With r2SCAN, we obtain for ZrRh₃Ge₂ (#194) a colour CIELAB (L*) of 72, a colour CIELAB (a*) of 1, a colour CIELAB (b*) of -4 and a colour CIELAB (C*) of 4.
With r2SCAN, we obtain for Ta₂MnRu (#123) a colour CIELAB (L*) of 80, a colour CIELAB (a*) of -3, a colour CIELAB (b*) of -1 and a colour CIELAB (C*) of 3.
Calculations on BaAl2 (Fd-3m) with r2SCAN yield a colour CIELAB (L*) of 80, a colour CIELAB (a*) of 3, a colour CIELAB (b*) of -2 and a colour CIELAB (C*) of 3.
With r2SCAN, we obtain for Ca₂NiRuGe₂ (#115) a colour CIELAB (L*) of 73, a colour CIELAB (a*) of 4, a colour CIELAB (b*) of 6 and a colour CIELAB (C*) of 7.